Calculated properties

tricopper silicide (space group P6₃/mmc, #194) was studied in r2SCAN meta-GGA, where its conventional cell volume equals 93.12 Å³ and its number of formula units Z equals 2.

Within r2SCAN+rVV10, antiperovskite AuCa₃N is found to have a conventional cell volume of 109.5 Å³, a number of formula units Z of 1 and a volume per atom of 21.91 Å³.